Within GW (G0W0@PBEsol), B2 TiNi (space group Pm3̄m) is found to have a density of states within about 0.2 eV of the Fermi energy of 1.218 states/eV per atom and a Fermi-surface average of vF of 3.671 10⁵ m/s.